{"compound": "BaCaZnP2", "space_group": "Cmc2_1, no. 36", "system": "at 300 kelvin", "method": "r2SCAN+rVV10", "phonon frequency at which cumulative κ_lat reaches 50% of the total [1/cm]": 42, "phonon frequency at which cumulative κ_lat reaches 90% of the total [1/cm]": 120}